First-principles data

Crystal & Symmetry & System & Functional & Remark & Formation energy per atom [eV per atom] \\
\hline
Re$_{1-x}$Hf$_x$ (x = 0.5) & P6$_3$/mmc, No. 194 & random substitutional alloy & r2SCAN & The cell didn't keep the structure that is given, since the atoms of one kind of site moved 0.43 Å together, its atoms lie 0.41 Å (rms) from their sites and it was strained by 11%, so its values are those of a distorted form & -0.10 \\
ZrNb2ReS8 & P3m1, no. 156 & - & HSE06+D3(BJ) & - & -1.14 \\
EuAl$_4$S$_7$ & Pmn2$_1$, No. 31 & - & r2SCAN & - & -1.44 \\
Br$_6$Rb$_2$U & P2$_1$/c, #14 & - & r2SCAN+U & - & -1.86 \\